According to HSE06, C8N2F4 (P212121) has a computed Eg^dir of 4.21 eV.

According to r2SCAN, potassium manganese hydride (K2MnH9) (P-62m) has a computed Eg^dir of 4.35 eV.

According to HSE06, Tl2WO4 (P212121) has a computed Eg^dir of 4.26 eV.

At the HSE06 level, C14H10AgN5O3S2 (P2/c) shows a computed Eg^dir of 3.11 eV and a computed band gap with SOC of 2.85 eV.

At the HSE06 level, calcium nickel scandium oxide (CaNiSc4O8) (R3m) shows a computed Eg^dir of 5.38 eV.

According to HSE06, La2CaAs2Te (P3m1) has a computed Eg^dir of 1.36 eV.

At the HSE06 level, Ra3Y4O9 (R32) shows a computed Eg^dir of 4.40 eV, a computed band gap with SOC of 4.38 eV and a computed lowest direct bandgap including spin-orbit interaction of 4.40 eV.

According to HSE06, KLiFe2Br8 (P-3) has a computed Eg^dir of 3.02 eV.

According to HSE06, ZrAg2TeO6 (R-3) has a computed Eg^dir of 3.55 eV, a computed band gap with SOC of 3.41 eV and a computed lowest direct bandgap including spin-orbit interaction of 3.48 eV.

According to HSE06, C12H14Cl2O4 (C2/c) has a computed Eg^dir of 2.47 eV and a computed band gap with SOC of 2.47 eV.

According to HSE06, Ca2ZnAsP (P21/m) has a computed Eg^dir of 1.14 eV and a computed band gap with SOC of 1.10 eV.

At the HSE06 level, CsLa(SO4)2 (P-3) shows a computed Eg^dir of 7.28 eV and a computed band gap with SOC of 7.20 eV.

According to HSE06, InZnAsSe (R3m) has a computed Eg^dir of 1.03 eV.

At the HSE06 level, potassium calcium chromium oxide (KCaCrO4) (P21/m) shows a computed Eg^dir of 2.26 eV.

According to HSE06, Sr3W2O9 (R-3c) has a computed Eg^dir of 5.02 eV, a computed band gap with SOC of 4.90 eV and a computed lowest direct bandgap including spin-orbit interaction of 4.97 eV.

At the HSE06 level, InMg2SbN4 (Pc) shows a computed Eg^dir of 2.37 eV and a computed band gap with SOC of 2.37 eV.